According to r²SCAN, TaMoN in P4/nmm has a cell volume (6 atoms) of 73.98 Å³.
At the HSE level, HgMn3Se3Te in P3m1, No. 156 (remark: not the ground state) shows a unit cell volume (Z = 1) of 228.3 Å³.
According to PET-OMAD-S (machine-learned potential), fluorite-type cobalt disilicide has a unit cell volume of 150.0 Å³, a number of atoms in the cell of 12 and a volume per atom of 12.50 Å³.
At the r2SCAN+rVV10 level, Nb12Te16Tl in Cm, No. 8 shows a unit cell volume (Z = 2) of 1462 Å³.
According to TM, As4Ga2MgSn in I-42m, No. 121 has a unit cell volume (Z = 2) of 395.8 Å³ and a volume per atom of 24.74 Å³.
According to r²SCAN, KLaO6Zr2 in I-42m, No. 121 has a conventional cell volume of 277.8 Å³ and a number of formula units Z of 2.
At the r²SCAN level, LaO2Zr in P3, No. 143 shows a unit cell volume (76 atoms) of 1268 Å³ and a volume per atom of 16.69 Å³.
At the r²SCAN level, Al2As3Sc3Se3 in Pmm2, No. 25 shows a unit cell volume of 307.6 Å³ and a number of formula units Z of 1.